Computed values

ScTi3 [P63/mmc, #194] / DFT-r2SCAN / K0 88 GPa
AgMg2InS4 [Cm, #8] / DFT-r2SCAN / K0 55 GPa
Ti4Cr2InGe [P-4m2] / DFT-r2SCAN / K0 107 GPa
Rb3NaBe2H8 [P-3m1, #164] / DFT-r2SCAN / K0 21 GPa
TaTi3Au2 [Amm2] / PET-OMAD-S (machine-learned potential) / K0 146 GPa
SnGe2O6 [C2/c, #15] / DFT-r2SCAN / K0 78 GPa
Ag2AlGaSSe3 [P1, #1] / DFT-PBEsol / K0 50 GPa
Ti4Mn [I4/m, #87] / DFT-HSE06 / K0 140 GPa
BiGaO3 [R3c] / DFT-r2SCAN / K0 123 GPa
Cu2FeAlO4 [P-3m1, #164] / r2SCAN+U / K0 173 GPa
Li(N2H4)(BH4) [Cc, #9] / r2SCAN+rVV10 / K0 17 GPa
YMn4Si2 [Cmmm, #65] / DFT-r2SCAN / K0 96 GPa